Simulation summary

Q: What does r2SCAN with HSE06 band edges give for Al at the Ti position in anatase titania?
A: The unpaired-spin count for q = +3 is 0.00, the unpaired-spin count for q = +2 is 1, the unpaired-spin count for q = +1 is 0.00 and the unpaired-spin count for q = -1 is 0.00.

Task: estimate the r2SCAN+rVV10 with HSE06 band edges result for the S self-interstitial in Ag₃VSe₃S [R3m, no. 160].
Answer: unpaired-spin count for q = 0 0.00 and unpaired-spin count for q = -1 1

Task: estimate the r2SCAN with HSE06 band edges result for the Bi vacancy in chekhovichite (Bi₂Te₂O₅(TeO₃)₂) (Wyck. 4e, frac. coords [0.14, 0.12, 0.08]).
Answer: unpaired-spin count for q = +2 1, unpaired-spin count for q = +1 0.00, unpaired-spin count for q = -1 0.00 and unpaired-spin count for q = -3 0.00

Task: estimate the r2SCAN with HSE06 band edges result for C at the O position in In₃PO₄ [P6₃, no. 173] (on the 2b lattice site, (x, y, z) = (1/3, 2/3, 0.19)) (remark: further charges may be stable).
Answer: unpaired-spin count for q = 0 2, unpaired-spin count for q = -1 1 and unpaired-spin count for q = -2 0.00